Task: estimate the r2SCAN with HSE06 band edges result for a v(Hf) center in Sr4Hf3SnO12 (#2) (1b site (0, 0, 0.5)).
Answer: unpaired electrons (charge -3) 1 and unpaired electrons (charge -4) 0.00

Q: What does r2SCAN with HSE06 band edges give for N on O's site in Li2O (Pnma)?
A: The unpaired electrons (charge +2) is 1, the unpaired electrons (charge +1) is 2, the unpaired electrons (charge 0) is 1 and the unpaired electrons (charge -1) is 0.00.

Task: estimate the r2SCAN with HSE06 band edges result for a Si(Ga) center in ordered Ga0.25Al1.75O3 (#148).
Answer: unpaired electrons (charge +1) 0.00, unpaired electrons (charge 0) 1 and unpaired electrons (charge -1) 0.00

Q: What does r2SCAN with HSE06 band edges give for an Al(P) center in zinc-blende AlP (#216) (remark: further charges may be stable)?
A: The unpaired electrons (charge +4) is 0.00, the unpaired electrons (charge +1) is 1 and the unpaired electrons (charge -1) is 1.

Q: What does r2SCAN+rVV10 with HSE06 band edges give for S on Cd's site in HgCdS2 (Pmn21) (remark: further charges may be stable)?
A: The unpaired electrons (charge +2) is 0.00, the unpaired electrons (charge +1) is 1 and the unpaired electrons (charge 0) is 0.00.

Q: What does r2SCAN with HSE06 band edges give for a Bi(C) center in 4H-SiC (Wyckoff position 2b at (1/3, 2/3, 0.44))?
A: The unpaired electrons (charge +1) is 0.00 and the unpaired electrons (charge 0) is 1.

Q: What does r2SCAN+rVV10 with HSE06 band edges give for Sn on La's site in La3CuSnSe7 (P63)?
A: The unpaired electrons (charge +1) is 0.00, the unpaired electrons (charge 0) is 1 and the unpaired electrons (charge -1) is 0.00.

Q: What does r2SCAN with HSE06 band edges give for a v(O) center in IrP3O9 (#2) (on the 2i (0.33, 0.88, 0.07) site) (remark: further charges may be stable)?
A: The unpaired electrons (charge 0) is 0.00 and the unpaired electrons (charge -1) is 1.

Task: estimate the r2SCAN+rVV10 with HSE06 band edges result for Nb vacancy in AgCu2NbSe4 (P-42m).
Answer: unpaired electrons (charge +1) 0.00, unpaired electrons (charge 0) 1 and unpaired electrons (charge -2) 1

Q: What does r2SCAN+rVV10 with HSE06 band edges give for a Re(B) center in h-BN?
A: The unpaired electrons (charge +2) is 2, the unpaired electrons (charge +1) is 1, the unpaired electrons (charge 0) is 0.00, the unpaired electrons (charge -1) is 1 and the unpaired electrons (charge -3) is 1.

Task: estimate the r2SCAN with HSE06 band edges result for a N(O) center in Ca3MgO4 (#65) (Wyckoff position 4h (0.26, 0, 0.5)) (remark: further charges may be stable).
Answer: unpaired electrons (charge +2) 1, unpaired electrons (charge 0) 1 and unpaired electrons (charge -1) 0.00

Task: estimate the r2SCAN with HSE06 band edges result for a v(P) center in YZnPO (#166).
Answer: unpaired electrons (charge +1) 0.00, unpaired electrons (charge -1) 0.00, unpaired electrons (charge -2) 1 and unpaired electrons (charge -3) 0.00

Q: What does r2SCAN with HSE06 band edges give for a Zn(Ti) center in LiNbO3-type ZnTiO3 (#161)?
A: The unpaired electrons (charge +1) is 1, the unpaired electrons (charge 0) is 0.00, the unpaired electrons (charge -1) is 1 and the unpaired electrons (charge -2) is 0.00.

Q: What does r2SCAN+rVV10 with HSE06 band edges give for a Na(Mg) center in Na14Mg2Te9 (#147) (remark: further charges may be stable)?
A: The unpaired electrons (charge 0) is 1 and the unpaired electrons (charge -1) is 0.00.

Q: What does r2SCAN with HSE06 band edges give for an O(i) center in scheelite ZrGeO4?
A: The unpaired electrons (charge +2) is 0.00, the unpaired electrons (charge +1) is 1, the unpaired electrons (charge 0) is 0.00 and the unpaired electrons (charge -2) is 0.00.

Task: estimate the r2SCAN+rVV10 with HSE06 band edges result for Se vacancy in Mg3TeSe2 (Cc) (site 4a at 0.39 0.25 0.63) (remark: further charges may be stable).
Answer: unpaired electrons (charge +2) 0.00, unpaired electrons (charge 0) 0.00 and unpaired electrons (charge -1) 1

Task: estimate the r2SCAN with HSE06 band edges result for a W(Sb) center in Ba3SrSb2O9 (#2) (on the 2i (0.31, 0.65, 0.34) site).
Answer: unpaired electrons (charge +1) 0.00, unpaired electrons (charge 0) 1 and unpaired electrons (charge -1) 0.00

Q: What does r2SCAN+rVV10 with HSE06 band edges give for Bi vacancy in Ba2CaBi2 (Cmc21) (site 4a at 0 0.18 0.74)?
A: The unpaired electrons (charge +2) is 1, the unpaired electrons (charge +1) is 0.00 and the unpaired electrons (charge 0) is 1.

Task: estimate the r2SCAN with HSE06 band edges result for a v(N) center in ordered In0.125Al0.875N (#8) (4b site (0.03, 0.27, 0.19)) (remark: further charges may be stable).
Answer: unpaired electrons (charge +3) 0.00, unpaired electrons (charge +2) 1, unpaired electrons (charge +1) 0.00, unpaired electrons (charge 0) 1 and unpaired electrons (charge -1) 0.00

Q: What does r2SCAN with HSE06 band edges give for a v(N) center in Zr2ON2 (#1) (1a (0.49, 0.8, 0.52)) (remark: further charges may be stable)?
A: The unpaired electrons (charge +3) is 0.00, the unpaired electrons (charge +2) is 1 and the unpaired electrons (charge +1) is 0.00.

Task: estimate the r2SCAN with HSE06 band edges result for a Si(V) center in Ca2V2O7 (#12) (remark: further charges may be stable).
Answer: unpaired electrons (charge 0) 1 and unpaired electrons (charge -1) 0.00

Q: What does r2SCAN with HSE06 band edges give for Sn on In's site in Cu2InAlSe4 (I-42m)?
A: The unpaired electrons (charge +1) is 0.00 and the unpaired electrons (charge 0) is 1.

Q: What does r2SCAN with HSE06 band edges give for Ni on Al's site in BaSr2AlO4F (I4/mcm)?
A: The unpaired electrons (charge +1) is 2, the unpaired electrons (charge 0) is 3, the unpaired electrons (charge -1) is 2, the unpaired electrons (charge -2) is 1 and the unpaired electrons (charge -3) is 0.00.

Q: What does r2SCAN with HSE06 band edges give for an Al(Si) center in orthorhombic Bi2SiO5 (#36) (remark: further charges may be stable)?
A: The unpaired electrons (charge 0) is 1 and the unpaired electrons (charge -1) is 0.00.

Task: estimate the r2SCAN with HSE06 band edges result for a Sc(Mg) center in LiMg4Os2H13 (#194) (Wyckoff 4f, x = 1/3, y = 2/3, z = 0.55) (remark: further charges may be stable).
Answer: unpaired electrons (charge +1) 0.00 and unpaired electrons (charge 0) 1

Task: estimate the r2SCAN with HSE06 band edges result for an O(i) center in LiNbO3-type ZnGeO3 (#161).
Answer: unpaired electrons (charge +2) 0.00, unpaired electrons (charge +1) 1, unpaired electrons (charge 0) 0.00 and unpaired electrons (charge -2) 0.00

Q: What does r2SCAN with HSE06 band edges give for a N(O) center in M'-YTaO4 (Wyckoff position 4g (0.27, 0.44, 0.99)) (remark: further charges may be stable)?
A: The unpaired electrons (charge +3) is 0.00, the unpaired electrons (charge +2) is 1, the unpaired electrons (charge +1) is 0.00, the unpaired electrons (charge 0) is 1 and the unpaired electrons (charge -1) is 0.00.

Task: estimate the r2SCAN+rVV10 with HSE06 band edges result for interstitial Cd in CdZnTe2 (R3m) (remark: further charges may be stable).
Answer: unpaired electrons (charge +2) 0.00, unpaired electrons (charge +1) 1 and unpaired electrons (charge 0) 0.00

Q: What does r2SCAN with HSE06 band edges give for a Co(Zn) center in Zn2SiO4-II?
A: The unpaired electrons (charge +2) is 5, the unpaired electrons (charge +1) is 4 and the unpaired electrons (charge 0) is 3.

Q: What does r2SCAN+rVV10 with HSE06 band edges give for Si on Cu's site in La3CuSiSe7 (P63) (remark: further charges may be stable)?
A: The unpaired electrons (charge +3) is 0.00, the unpaired electrons (charge +2) is 1, the unpaired electrons (charge +1) is 0.00 and the unpaired electrons (charge -1) is 0.00.

Q: What does r2SCAN with HSE06 band edges give for F on S's site in AgGaSiS4 (I-4)?
A: The unpaired electrons (charge +1) is 0.00, the unpaired electrons (charge 0) is 1 and the unpaired electrons (charge -1) is 0.00.

Task: estimate the r2SCAN with HSE06 band edges result for F on O's site in Mg2(SeO3)F2 (Pnma) (site 4c at 0.16 0.25 0.1).
Answer: unpaired electrons (charge +1) 0.00, unpaired electrons (charge 0) 1 and unpaired electrons (charge -1) 0.00